At the a learned potential, harmonic, at constant volume, on a structure that the potential relaxed and DFT didn't level, VNi2Pd4Pt3 (P2/m) shows a harmonic heat capacity at 298 K by a learned potential of 237 J/(mol K).